Simulation summary

r2SCAN predicts that Mg3Zn2In in P4/mmm, no. 123 has a mean atoms-in-molecules (AIM) basin volume for Mg of 6.9 Å^3, a mean atoms-in-molecules (AIM) basin volume for Zn of 29.6 Å^3 and a mean atoms-in-molecules (AIM) basin volume for In of 35.3 Å^3.
r²SCAN+rVV10 gives ZnIn2Bi in P4/mmm, no. 123 a mean atoms-in-molecules (AIM) basin volume for Zn of 18.6 Å^3, a mean atoms-in-molecules (AIM) basin volume for In of 24.2 Å^3 and a mean atoms-in-molecules (AIM) basin volume for Bi of 31.0 Å^3.
r2SCAN gives Zr10Sn7 in P-31m, no. 162 a mean atoms-in-molecules (AIM) basin volume for Zr of 17.7 Å^3 and a mean atoms-in-molecules (AIM) basin volume for Sn of 29.9 Å^3.
r2SCAN gives YbNi5Si3 in Pnma, no. 62 a mean atoms-in-molecules (AIM) basin volume for Yb of 13.8 Å^3, a mean atoms-in-molecules (AIM) basin volume for Ni of 12.4 Å^3 and a mean atoms-in-molecules (AIM) basin volume for Si of 12.7 Å^3.
r2SCAN predicts that Y2Pt3AuSn4 in P-4m2, no. 115 has a mean atoms-in-molecules (AIM) basin volume for Y of 17.6 Å^3, a mean atoms-in-molecules (AIM) basin volume for Pt of 26.8 Å^3, a mean atoms-in-molecules (AIM) basin volume for Au of 23.7 Å^3 and a mean atoms-in-molecules (AIM) basin volume for Sn of 20.4 Å^3.
r²SCAN+rVV10 gives TeSe in I4/m a mean atoms-in-molecules (AIM) basin volume for Te of 30.5 Å^3 and a mean atoms-in-molecules (AIM) basin volume for Se of 28.5 Å^3.
r2SCAN predicts that La2NiSn2 in C2/m has a mean atoms-in-molecules (AIM) basin volume for La of 25.0 Å^3, a mean atoms-in-molecules (AIM) basin volume for Ni of 20.9 Å^3 and a mean atoms-in-molecules (AIM) basin volume for Sn of 33.4 Å^3.
r2SCAN predicts that MgNi2Si in Pnma, no. 62 has a mean atoms-in-molecules (AIM) basin volume for Mg of 5.6 Å^3, a mean atoms-in-molecules (AIM) basin volume for Ni of 15.9 Å^3 and a mean atoms-in-molecules (AIM) basin volume for Si of 14.9 Å^3.
r²SCAN+rVV10 gives EuIBr in Pnma, no. 62 a mean atoms-in-molecules (AIM) basin volume for Eu of 21.3 Å^3, a mean atoms-in-molecules (AIM) basin volume for I of 42.7 Å^3 and a mean atoms-in-molecules (AIM) basin volume for Br of 31.8 Å^3.
r2SCAN predicts that Sr3Mg2In7 in R-3m has a mean atoms-in-molecules (AIM) basin volume for Sr of 22.4 Å^3, a mean atoms-in-molecules (AIM) basin volume for Mg of 9.4 Å^3 and a mean atoms-in-molecules (AIM) basin volume for In of 35.5 Å^3.
r2SCAN gives Ir2Si in Pnma a mean atoms-in-molecules (AIM) basin volume for Ir of 16.5 Å^3 and a mean atoms-in-molecules (AIM) basin volume for Si of 7.4 Å^3.
r2SCAN predicts that BaIr2GeP in I4mm, no. 107 has a mean atoms-in-molecules (AIM) basin volume for Ba of 26.2 Å^3, a mean atoms-in-molecules (AIM) basin volume for Ir of 20.1 Å^3, a mean atoms-in-molecules (AIM) basin volume for Ge of 20.3 Å^3 and a mean atoms-in-molecules (AIM) basin volume for P of 18.1 Å^3.
r2SCAN predicts that Ba2MnSe2F2 in P-4m2, no. 115 has a mean atoms-in-molecules (AIM) basin volume for Ba of 24.8 Å^3, a mean atoms-in-molecules (AIM) basin volume for Mn of 15.2 Å^3, a mean atoms-in-molecules (AIM) basin volume for Se of 37.0 Å^3 and a mean atoms-in-molecules (AIM) basin volume for F of 14.9 Å^3.
r²SCAN+rVV10 predicts that Fr2AmBr4 in I4/mmm has a mean atoms-in-molecules (AIM) basin volume for Fr of 46.8 Å^3, a mean atoms-in-molecules (AIM) basin volume for Am of 23.0 Å^3 and a mean atoms-in-molecules (AIM) basin volume for Br of 43.7 Å^3.
r²SCAN+U gives Fe3(SO4)4·2H2O in P2_1/c, no. 14 a mean atoms-in-molecules (AIM) basin volume for Fe of 8.2 Å^3, a mean atoms-in-molecules (AIM) basin volume for H of 1.8 Å^3, a mean atoms-in-molecules (AIM) basin volume for S of 3.4 Å^3 and a mean atoms-in-molecules (AIM) basin volume for O of 14.7 Å^3.
r2SCAN gives Zr2Pt2Al in P4/mbm a mean atoms-in-molecules (AIM) basin volume for Zr of 13.4 Å^3, a mean atoms-in-molecules (AIM) basin volume for Pt of 25.7 Å^3 and a mean atoms-in-molecules (AIM) basin volume for Al of 15.7 Å^3.
r2SCAN predicts that CeRuPO in P4/nmm, no. 129 has a mean atoms-in-molecules (AIM) basin volume for Ce of 17.7 Å^3, a mean atoms-in-molecules (AIM) basin volume for Ru of 16.4 Å^3, a mean atoms-in-molecules (AIM) basin volume for P of 18.4 Å^3 and a mean atoms-in-molecules (AIM) basin volume for O of 12.4 Å^3.
r2SCAN gives Ti6Zn5Ga in Cmmm a mean atoms-in-molecules (AIM) basin volume for Ti of 12.1 Å^3, a mean atoms-in-molecules (AIM) basin volume for Zn of 18.0 Å^3 and a mean atoms-in-molecules (AIM) basin volume for Ga of 20.5 Å^3.
r²SCAN+rVV10 predicts that Ag5MnBr12 in C2/m, no. 12 has a mean atoms-in-molecules (AIM) basin volume for Ag of 18.0 Å^3, a mean atoms-in-molecules (AIM) basin volume for Mn of 10.7 Å^3 and a mean atoms-in-molecules (AIM) basin volume for Br of 31.5 Å^3.
r2SCAN gives Mg14GaSn in Amm2 a mean atoms-in-molecules (AIM) basin volume for Mg of 15.3 Å^3, a mean atoms-in-molecules (AIM) basin volume for Ga of 38.3 Å^3 and a mean atoms-in-molecules (AIM) basin volume for Sn of 48.9 Å^3.
r2SCAN predicts that CsRbAuH3 in P6_3/mmc, no. 194 has a mean atoms-in-molecules (AIM) basin volume for Cs of 40.9 Å^3, a mean atoms-in-molecules (AIM) basin volume for Rb of 29.8 Å^3, a mean atoms-in-molecules (AIM) basin volume for Au of 37.2 Å^3 and a mean atoms-in-molecules (AIM) basin volume for H of 12.3 Å^3.
r2SCAN gives La3Cu4Ga7 in C2/m a mean atoms-in-molecules (AIM) basin volume for La of 21.6 Å^3, a mean atoms-in-molecules (AIM) basin volume for Cu of 16.5 Å^3 and a mean atoms-in-molecules (AIM) basin volume for Ga of 19.2 Å^3.
r2SCAN predicts that LaAgAl3 in I-4m2, no. 119 has a mean atoms-in-molecules (AIM) basin volume for La of 23.7 Å^3, a mean atoms-in-molecules (AIM) basin volume for Ag of 26.1 Å^3 and a mean atoms-in-molecules (AIM) basin volume for Al of 18.7 Å^3.
r2SCAN predicts that HfIn2 in Cmcm, no. 63 has a mean atoms-in-molecules (AIM) basin volume for Hf of 18.3 Å^3 and a mean atoms-in-molecules (AIM) basin volume for In of 24.2 Å^3.